First-principles data

We ran r²SCAN on Mg3MnScN4 (space group P2/c) and found that its conventional cell volume (Z = 4) is 429.1 Å³. We ran SevenNet-0 (machine-learned potential) on VMo2 (space group No. 12) and found that its volume of the conventional unit cell (Z = 4) is 181.0 Å³. When Sr2InIrO6 (space group Fm-3m) is calculated with r²SCAN, the unit cell volume (40 atoms) is 529.2 Å³. We ran PET-OMat-S (machine-learned potential) on Cd3Mg3S5Se (space group No. 8) and found that its volume of the conventional unit cell (Z = 2) is 605.0 Å³. We ran r²SCAN on ordered Mg0.8Cd0.2O (space group No. 12) and found that its volume of the unit cell is 201.4 Å³ and its number of atoms in the cell is 20. We ran GFN1-xTB (tight binding) on Ag2PbBr4 (space group C2/m) (remark: doubtful: it relaxed to a cell whose proportions differ from the given one's by over 8%) and found that its unit-cell volume is 422.8 Å³ and its number of formula units Z is 2. When ordered Mg0.25Cd0.25Zn0.5S (space group No. 121) is calculated with GGA-PBEsol, the cell volume V is 340.8 Å³, the number of atoms in the cell is 16 and the volume per atom is 21.30 Å³. We ran r²SCAN on SrS3 (space group No. 41) and found that its cell volume (Z = 4) is 403.2 Å³ and its volume per atom is 25.20 Å³. When Ca4HfZr3S12 (space group No. 6) is calculated with GGA-PBEsol, the unit cell volume is 418.1 Å³, the number of formula units Z is 1 and the volume per atom is 20.90 Å³. We ran r²SCAN on Co5O8 (space group No. 12) and found that its volume of the unit cell (Z = 2) is 247.0 Å³. We ran rVV10 on downeyite (SeO2) and found that its unit cell volume (24 atoms) is 364.1 Å³ and its volume per atom is 15.17 Å³. We ran r²SCAN on NiAs-type PtSb (space group No. 194) and found that its cell volume V (Z = 2) is 83.84 Å³. When ZrSi5C2Ge4 (space group No. 8) is calculated with r²SCAN, the cell volume V (Z = 2) is 436.9 Å³. We ran r²SCAN+U on Mn2As2O7 (space group C2/m) and found that its cell volume (22 atoms) is 279.8 Å³. We ran r²SCAN+rVV10 on Ag3Au3Ge10P12 (space group No. 5) and found that its volume of the conventional unit cell is 1088 Å³ and its number of atoms in the cell is 56. We ran GGA-PBEsol on Sr2La2O5 (space group No. 63) and found that its cell volume (36 atoms) is 614.5 Å³.